Calculated properties

Ni$_5$Sc (space group F$\bar{4}$3m, no. 216) by rSCAN → DOS near E$_F$ (about ±0.2 eV) 1.317 states/eV per atom
Ag5Ga (space group C2/m) by r2SCAN → worst-axis resistivity scaling figure of merit ρ$_0$ × λ 11.1 ×10⁻¹⁶ Ω m²
La2BiTe (space group R-3m) by r2SCAN+rVV10 → unsigned quadrupole coupling constant (QCC) of Bi 33.6 MHz, highest pure quadrupole resonance frequency of bismuth 5.60 MHz, V$_{zz}$(Te) -2.20 ×10²¹ V/m², (V$_{xx}$ − V$_{yy}$)/V$_{zz}$ at the Te site 0.00
silver hexacyanocobaltate (Ag$_3$Co(CN)$_6$) (space group P$\bar{3}$1m, no. 162) by r2SCAN → electron band mass 1.60 m₀